DFT results

RuMn₅Nb₆ [Immm] was studied in r2SCAN, where its closest Nb–Mn contact distance equals 2.62 angstrom and its closest Nb–Ru contact distance equals 2.68 angstrom.
Within r2SCAN, Ag₄La₂Ca₃ [P3̄m1] is found to have a smallest silver–silver separation d_min of 2.91 angstrom, a closest Ca–Ag contact distance of 3.09 angstrom and a closest La–Ag contact distance of 3.12 angstrom.